## trigonal GaSeBr in P3m1
r²SCAN+rVV10 results
volume: 27 Å³ per atom